{"formula": "V8AgCa7O16", "sg": "C2, no. 5", "xc": "DFT-r2SCAN", "bulk modulus [GPa]": 153}
{"formula": "Sn2Pd8Ge", "sg": "Immm, no. 71", "xc": "DFT-r2SCAN", "states at Fermi level with spin-orbit coupling [per eV per atom]": 0.38}